Calculated properties

r2SCAN with HSE06 band edges predicts that IrO2 on GaAs(001) (remark: this method failed a lab check: a barrier's change between two contacts on one III–V crystal; this method failed a lab check: a barrier's change between two nitrides or other such compounds on Si or Ge) has an electron barrier of 0.973 eV and a hole barrier of 0.253 eV.

r2SCAN+rVV10 with HSE06 band edges predicts that P63/mmc Dy(10-10) on P21/c La2Si2O7(001) (remark: this method failed a lab check: a barrier's change between two metals on one substrate; 4f levels left out) has an electron barrier of 1.95 eV and a hole barrier of 5.00 eV.

r2SCAN+rVV10 with HSE06 band edges predicts that CaTi<sub>2</sub>O<sub>4</sub>(001) on Ba<sub>2</sub>OTe(001) (remark: this method failed a lab check: a barrier's change between two metals on one substrate) has an electron barrier of 0.216 eV and a hole barrier of 2.20 eV.

r2SCAN with HSE06 band edges gives NiAs on InGaP2(110) (remark: this method failed a lab check: a barrier's change between two contacts on one III–V crystal; this method failed a lab check: a barrier's change between two nitrides or other such compounds on Si or Ge) an electron barrier of 0.806 eV and a hole barrier of 0.927 eV.